First-principles data

- La₂NiTcO₆ (space group P2₁/c): r²SCAN+U calculated minimum direct band gap 1.70 eV
- Li₂Th(CN₂)₃ (space group R3̄c): r²SCAN crystallographic density Dx 3.88 g/cm^3, cohesive energy Ec 5.79 eV atom⁻¹
- TlCuTe (space group P4/nmm): r²SCAN+rVV10 crystallographic density Dx 8.47 g/cm^3, ΔE vs. competing phases 65 meV per atom, cohesive energy Ec 3.15 eV atom⁻¹
- La3Au3Sb4 (space group I-43d): r²SCAN+rVV10, harmonic upper limit of the r2SCAN phonon spectrum 156 cm^-1, largest imaginary phonon frequency (r2SCAN, given as negative, 0 if none) 0 cm^-1, lowest optical phonon frequency ω_opt(Γ) in r2SCAN (< 0 if imaginary) 51 cm^-1, average vibrational frequency of Sb (r2SCAN) 115 cm^-1, RMS displacement of Sb along one axis at 0 K (r2SCAN) 0.0367 Å, mean force constant of Sb (r2SCAN) 101 N/m
- KTaSiS₅ (space group P1): r²SCAN, of the electrons alone, at long wavelengths birefringence magnitude 0.640, refractive index (RI) 2.444
- TiNb₃S₆ (space group P6₃22): r²SCAN crystallographic density Dx 4.73 g/cm^3, ΔE vs. competing phases -37 meV per atom, cohesive energy Ec 5.64 eV atom⁻¹, total DOS at the Fermi energy 0.03 per eV per atom
- β-potassium bismuth sulfide: HSE06+D3 net magnetization 0.0 Bohr magnetons per atom
- Rh₄As (space group Cmmm), compare: mixture: DFT-LDA V0 (LDA) 14.33 Å^3/atom, LDA-calculated formation enthalpy ΔHf at 0 K -0.075 eV atom⁻¹, largest atomic magnetic moment in the local density approximation 0.00 μB
- LuYO₂Cl₂ (space group P4mm): r²SCAN crystallographic density Dx 6.14 g/cm^3, cohesive energy Ec 6.16 eV atom⁻¹
- bismuth oxide (space group P4̄2₁c): r²SCAN, of the electrons alone, at long wavelengths birefringence magnitude 0.032, refractive index (RI) 2.440; vs expt.: Bi2O3 (P21/c): refractive index 2.45 (at 589 nm)
- La₂Co₂Te (space group P6₃/mmc): r²SCAN (remark: the magnetic order is undecided) net magnetization 0.5 Bohr magnetons per atom
- antifluorite lithium sulfide: PBE0@PBE calculated band-gap energy 5.0 eV
- InAl₂P₂As (space group I4̄m2), +3% biaxial strain parallel to (001): GGA-PBEsol out-of-plane strain ε⊥ for the (001) orientation -3.317 %
- Sr2CuFeN2 (space group P42/mnm): r²SCAN crystallographic density Dx 5.08 g/cm^3, ΔE vs. competing phases 78 meV per atom, cohesive energy Ec 4.17 eV atom⁻¹
- RbTaCl₆ (space group F4̄3m): r²SCAN+rVV10 (remark: with a line 85% as strong at 382 cm⁻¹) phonon frequency ω of the strongest Raman-active mode with 120 < ω < 400 cm⁻¹ 190 cm^-1
- NbRuRhAl (space group P4mm): r²SCAN+D3(BJ) V/N 14 Å^3/atom